DFT results

We ran rVV10 on Hf2ZrSe4Te2 [P3m1] and found that its unit-cell volume is 249.2 Å³ and its number of formula units Z is 1. We ran r²SCAN+rVV10 on La5TcSn2 [Ibam] and found that its unit cell volume is 994.9 Å³ and its number of atoms in the cell is 32. We ran r²SCAN+rVV10 on monoclinic Cl8ThZr [#5] and found that its volume of the unit cell is 537.0 Å³ and its number of atoms in the cell is 20. We ran PBEsol on InSbSTe2 [Cm] and found that its unit cell volume is 556.6 Å³ and its number of formula units Z is 4. When Heusler MnRh2Sn [#225] is calculated with PBE0, the unit-cell volume is 245.1 Å³, the number of atoms in the cell is 16 and the volume per atom is 15.32 Å³. We ran r2SCAN on monoclinic AsNaO5Th [#15] and found that its unit-cell volume (Z = 4) is 540.5 Å³ and its volume per atom is 16.89 Å³. We ran r²SCAN+rVV10 on orthorhombic CaSrZn3 [#63] and found that its volume of the conventional unit cell is 505.4 Å³ and its number of formula units Z is 4. When orthorhombic Bi2CdSr2 [#36] is calculated with PBEsol, the unit cell volume is 682.9 Å³, the number of atoms in the cell is 20 and the volume per atom is 34.14 Å³. We ran r2SCAN on monoclinic Br4InSn [#12] and found that its cell volume (Z = 4) is 864.2 Å³. When hexagonal Be2Pd3Sr [#191] is calculated with r2SCAN, the volume of the conventional unit cell (Z = 1) is 94.02 Å³. We ran r²SCAN+rVV10 on cubic In5Se8 [#216] and found that its unit cell volume (52 atoms) is 1388 Å³. When tetragonal Ba2Tl [#139] is calculated with vdW-DF3-opt2, the unit cell volume (6 atoms) is 269.9 Å³. We ran r2SCAN on orthorhombic S2SrZn [#31] and found that its volume of the unit cell is 1889 Å³, its number of atoms in the cell is 80 and its volume per atom is 23.61 Å³. We ran r2SCAN on Ti2Ni3In2 [R-3m] and found that its cell volume V (hexagonal axes, Z = 3) is 329.1 Å³. When Li5Yb2BiSb2 [I4mm] is calculated with r²SCAN+rVV10, the cell volume V is 433.0 Å³ and the number of formula units Z is 2. We ran B3LYP on A15 Cr3Ga and found that its unit-cell volume (Z = 2) is 126.2 Å³. We ran rev-vdW-DF2 on ottemannite S3Sn2 and found that its conventional cell volume is 472.6 Å³ and its number of formula units Z is 4. When monoclinic In5KS8 [#12] is calculated with r2SCAN, the conventional cell volume is 670.9 Å³, the number of formula units Z is 2 and the volume per atom is 23.96 Å³. When cubic NZr is calculated with PBE, the unit cell volume (Z = 4) is 96.40 Å³ and the volume per atom is 12.05 Å³. When monoclinic BiIO2Pb [#12] is calculated with r²SCAN+rVV10, the conventional cell volume (40 atoms) is 931.2 Å³. When monoclinic Au2MgSSe3Sn [#8] is calculated with BEEF-vdW, the volume of the unit cell (16 atoms) is 443.5 Å³ and the volume per atom is 27.72 Å³. When rhombohedral AlO6Sc2Y [#146] is calculated with r2SCAN, the unit-cell volume (hexagonal axes, Z = 3) is 338.1 Å³. When Li8ZrO6 [R-3] is calculated with PBEsol, the unit-cell volume (hexagonal axes) is 397.8 Å³, the number of atoms in the cell is 45 and the volume per atom is 8.840 Å³. We ran PBEsol on monoclinic FeGeScSiZr [#8] and found that its unit cell volume (20 atoms) is 320.5 Å³. When tetragonal AlV [#123] is calculated with r2SCAN, the volume of the conventional unit cell is 28.36 Å³, the number of atoms in the cell is 2 and the volume per atom is 14.18 Å³. When HfPdPb [F-43m] is calculated with HSE06, the unit cell volume is 262.1 Å³ and the number of formula units Z is 4. We ran MACE-MPA-0 (machine-learned potential) on Pr2MnN2Cl2 [I4/mmm] and found that its cell volume is 253.7 Å³ and its number of formula units Z is 2. We ran PBEsol on La2Zr3Zn2 [R3m] and found that its cell volume V (hexagonal axes) is 496.3 Å³ and its number of atoms in the cell is 21. When In3Li5O4 [C2/m] is calculated with MACE-MPA-0 (machine-learned potential) (remark: doubtful: it relaxed to a cell whose proportions differ from the given one's by over 8%), the cell volume (Z = 2) is 324.3 Å³ and the volume per atom is 13.51 Å³. We ran r²SCAN+rVV10 on orthorhombic Ag2O4Se [#70] and found that its conventional cell volume is 780.1 Å³ and its number of formula units Z is 8. When TaFePtPd [I-4m2] is calculated with EAM (force field) (remark: doubtful: it relaxed to a cell whose proportions differ from the given one's by over 8%), the cell volume V is 116.8 Å³, the number of atoms in the cell is 8 and the volume per atom is 14.60 Å³. We ran r2SCAN on monoclinic Ga5Mg2 [#12] and found that its unit-cell volume (Z = 2) is 252.8 Å³.